First-principles data

* K2Ac2RhO7 (R-3c): HSE06 calculated smallest direct gap 1.22 eV
* AgAuCl4 (C2/c): r2SCAN+rVV10 with HSE06 band edges p-type pinning level above the valence band edge -0.33 eV, depth of the n-type pinning level below E_C 0.10 eV
* La3Ga2Al3 (Cmcm): r²SCAN R at λ = 450 nm 50 %, R at λ = 550 nm 50 %, R at λ = 633 nm 51 %, R at λ = 650 nm 52 %
* Ag5VS4F2 (Amm2), conduction electrons: HSE06 + SOC Seebeck coefficient S at T = 600 K and doping concentration 1e+18 cm⁻³ -632 μV/K, Seebeck coefficient S at T = 600 K and doping concentration 1e+19 cm⁻³ -434 μV/K, Seebeck coefficient S at T = 600 K and doping concentration 1e+20 cm⁻³ -242 μV/K, Seebeck coefficient S at T = 600 K and doping concentration 1e+21 cm⁻³ -80 μV/K
* W2Mn3Si (P6_3/mmc): r²SCAN 400–700 nm absorption cross section per volume of a sphere in water in the small-particle limit 11 μm²/μm³, 700–1350 nm absorption cross section per volume of a sphere in water in the small-particle limit 3.6 μm²/μm³
* GaAs/In0.5Al0.25Ga0.25As0.25P0.75 interface on GaAs(001): HSE06 + SOC CBO (second layer relative to the first layer) 0.190 eV, VBO (first layer relative to the second layer) 0.407 eV, calculated band gap of the first layer 1.30 eV, calculated band gap of the second layer 1.90 eV
* SrMg2P2O8 (P-3): PBEsol ε(0) 8
* Zr2Fe3Sn (P63/mmc): r²SCAN number of electrons in occupied 5p states per Sn atom 3.3, centre of gravity of the occupied Sn 5p states with respect to the Fermi energy -3.44 eV